DFT results

[r2SCAN meta-GGA] cubic LaAgAlIn (space group No. 216): unit cell volume (16 atoms) = 373.2 Å³
[HSE06 hybrid DFT] monoclinic AgCd2GaS4 (space group No. 8): unit cell volume = 379.7 Å³, number of atoms in the cell = 16
[r2SCAN meta-GGA] trigonal Cd2IBr (space group No. 156): unit cell volume = 143.2 Å³, number of formula units Z = 1
[MACE-MPA-0 (machine-learned potential)] orthorhombic CoCuAl2 (space group No. 67): unit cell volume (Z = 4) = 197.9 Å³
[DFT (PBEsol)] monoclinic TaMoRu2Ni2Si6 (space group No. 8): unit cell volume (Z = 2) = 353.6 Å³
[r2SCAN meta-GGA] TiNiGe2 (space group P4/nmm): unit cell volume = 115.8 Å³, number of formula units Z = 2
[PET-OMat-S (machine-learned potential)] orthorhombic CrFePd8Au2 (space group No. 69) (remark: not the ground state): unit cell volume = 736.2 Å³, number of formula units Z = 4, volume per atom = 15.34 Å³
[PET-OMat (a learned potential that was trained on PBE), at its own relaxed structure and not DFT's] orthorhombic In2Te3 (space group No. 44): unit cell volume = 382.9 Å³, number of formula units Z = 2
[SevenNet-0 (machine-learned potential)] corundum-type In2O3: unit cell volume (hexagonal axes, Z = 6) = 398.6 Å³
[PBEsol+U] FeSbI (space group Pmn21): unit cell volume = 129.1 Å³, number of formula units Z = 2
[Stillinger-Weber (force field)] rhombohedral Cd2SSe (space group No. 160): unit cell volume (hexagonal axes) = 314.8 Å³, number of formula units Z = 3
[DFT (PBEsol)] KSnH (space group P21/m): unit cell volume = 159.3 Å³, number of atoms in the cell = 6
[r2SCAN meta-GGA] beta-MgH2 (space group No. 205): unit cell volume = 109.7 Å³, number of formula units Z = 4
[DFT (PBEsol)] WRu5Al4 (space group P4/mmm): unit cell volume = 135.2 Å³, number of atoms in the cell = 10, volume per atom = 13.52 Å³
[r2SCAN meta-GGA] cation-ordered wurtzite Zn3WN4: unit cell volume = 194.9 Å³, number of formula units Z = 2, volume per atom = 12.18 Å³
[r2SCAN meta-GGA] cubic NiAlGe (space group No. 216): unit cell volume (12 atoms) = 174.7 Å³
[r2SCAN meta-GGA] cubic Nb6Ni8Sn9 (space group No. 216): unit cell volume (Z = 4) = 1711 Å³, volume per atom = 18.60 Å³
[r2SCAN meta-GGA] trigonal BaSrAg2Zn2 (space group No. 164): unit cell volume = 164.8 Å³, number of atoms in the cell = 6
[r2SCAN meta-GGA] wurtzite LiCl: unit cell volume (Z = 2) = 81.80 Å³
[r2SCAN meta-GGA] La3Nb2N6 (space group I4/mmm): unit cell volume = 334.8 Å³, number of atoms in the cell = 22
[MS-B86bl] RbFeF6 (space group R-3m): unit cell volume (hexagonal axes) = 438.9 Å³, number of formula units Z = 3
[PBE+D3(BJ)] trigonal In3GaSe3S (space group No. 156): unit cell volume = 217.9 Å³, number of formula units Z = 1, volume per atom = 27.24 Å³
[r2SCAN+rVV10] rhombohedral NaTlO (space group No. 166): unit cell volume (hexagonal axes, Z = 6) = 330.1 Å³
[HSE06 hybrid DFT] tetragonal Co5AlIn2 (space group No. 139) (remark: doubtful): unit cell volume (Z = 2) = 233.7 Å³, volume per atom = 14.61 Å³